{"formula": "Cu2MnSiS4", "sg": "I-42m", "xc": "r2SCAN and PBEsol+U", "second-order elastic constant C11 [GPa]": 111, "second-order elastic constant C12 [GPa]": 75.1, "second-order elastic constant C13 [GPa]": 67.6, "second-order elastic constant C33 [GPa]": 105, "second-order elastic constant C44 [GPa]": 41.2, "second-order elastic constant C66 [GPa]": 43.7}
{"formula": "Al1 Ga2 La3 O9", "sg": "P-3m1", "xc": "r2SCAN", "Al quadrupolar coupling magnitude [MHz]": 0.216, "highest-frequency Al NQR line [MHz]": 0.065}
{"formula": "Bi1 Ca2 K2 Sb1", "sg": "P4mm", "xc": "r2SCAN", "lattice parameter a [Å]": 5.359, "cell parameter along the c axis [Å]": 8.348}
{"formula": "Cu3 O8 Pb2 Sr2 Y1", "sg": "Pmna", "xc": "r2SCAN+U", "formation energy from the elements [eV atom⁻¹]": -2.0}
{"formula": "ordered PdIn0.5Al0.5", "sg": "P4/mmm", "case": "(110) surface plane, film 8.6 angstroms in thickness", "xc": "r2SCAN", "mean nearest-neighbour distance [Å]": 2.614, "height difference between the highest and lowest nuclei in the film [Å]": 6.893, "smallest interatomic separation [Å]": 2.498}
{"formula": "Cu1 In1 Mg2 Se4", "sg": "Cm", "case": "neutral V_Se (next to 1 In and 3 Mg), supercell size: 32 atoms", "xc": "HSE06", "calculated E_gap (HOMO-LUMO) [eV]": 0.840}
{"formula": "FeRhNi4", "sg": "Amm2", "case": "+1% biaxial strain in the (001) plane", "xc": "r2SCAN", "calculated E_gap [eV]": 0.0}
{"formula": "Mg1 O8 Rh3 Zn2", "sg": "R-3m", "xc": "r2SCAN", "N_3d(EF) of Zn in states/(eV·Zn atom)": 0.009, "N_4d(EF) of Rh in states/(eV·Rh atom)": 0.37, "N_2p(EF) of O in states/(eV·O atom)": 0.075}
{"formula": "iron pyrite (FeS2)", "xc": "HSEsol", "net spin moment [μ_B/atom]": 0.0}
{"formula": "Ca2 Ge3 O8", "sg": "C2/m", "case": "calculated at 600 K", "xc": "r2SCAN", "lattice thermal conductivity along the a axis within a single 100 nm grain [W m⁻¹ K⁻¹]": 2.6, "b-axis κph within one 100 nm crystallite [W m⁻¹ K⁻¹]": 3.0, "single-grain lattice thermal conductivity κl (c axis, 100 nm grain) [W m⁻¹ K⁻¹]": 3.9}
{"formula": "Al1 Ba1 La1 Se4", "sg": "P21/m", "xc": "r2SCAN+rVV10", "formation energy from the elements [eV atom⁻¹]": -1.9}
{"formula": "C6 Cl2 N2 S4", "sg": "P21/c", "case": "under biaxial strain of +2.4% in the (001) plane, other dimensions fixed", "xc": "r2SCAN+D3(BJ)", "remark": "doubtful", "direction-averaged hole mass mh (harmonic mean) [m_e]": 3.638}